[r²SCAN] CuCr4GeS8 (space group F-43m): real part of the relative permittivity at 633 nm = 9.5, imaginary permittivity ε″ at 633 nm = 6.4
[r²SCAN] ScNi2Zn (space group I4/mmm): real part of the relative permittivity at 633 nm = -4.1, imaginary permittivity ε″ at 633 nm = 13
[r2SCAN+rVV10] La8Bi3SbTe4 (space group R-3m): real part of the relative permittivity at 633 nm = 8.7, imaginary permittivity ε″ at 633 nm = 5.9
[r²SCAN] BaAu2 (space group I4_1/amd): real part of the relative permittivity at 633 nm = 2.3, imaginary permittivity ε″ at 633 nm = 16
[r²SCAN] PdCu (space group R-3m): real part of the relative permittivity at 633 nm = -11, imaginary permittivity ε″ at 633 nm = 18
[r²SCAN] Rh6IrPt (space group P4/mmm): real part of the relative permittivity at 633 nm = -37, imaginary permittivity ε″ at 633 nm = 33
[r²SCAN] Ca2AgSn8 (space group P4/mmm): real part of the relative permittivity at 633 nm = -26, imaginary permittivity ε″ at 633 nm = 18
[r²SCAN] Ca2PtAu (space group P2_1/m): real part of the relative permittivity at 633 nm = 4.8, imaginary permittivity ε″ at 633 nm = 15